First-principles data

formula  symmetry  theory  result
TlSnSbBr6  P312, No. 149  PET-OMAD-S (machine-learned potential)  unit cell volume 330.4 Å³; number of atoms in the cell 9
CS2  P63/mmc, No. 194  LDA  unit cell volume (Z = 2) 77.66 Å³
Ag2SnSe2Te  Cmc21, No. 36  LDA  unit-cell volume (Z = 4) 671.2 Å³
Ba3AuN  P21/m, No. 11  r2SCAN+rVV10  unit cell volume (Z = 2) 362.8 Å³
KAu3S2  C2/m, No. 12  r²SCAN  unit-cell volume 633.1 Å³; number of formula units Z 4; volume per atom 26.38 Å³
CoPt4Pd  P4/mmm, No. 123  GGA-PBEsol  cell volume V (Z = 1) 85.31 Å³; volume per atom 14.22 Å³
Hf3Ti3Cr2N8  Immm, No. 71  PET-OMat-S (machine-learned potential)  conventional cell volume 331.4 Å³; number of formula units Z 2; volume per atom 10.35 Å³
Zn4In2O7  P63/mmc  r²SCAN  unit cell volume 328.1 Å³; number of formula units Z 2; volume per atom 12.62 Å³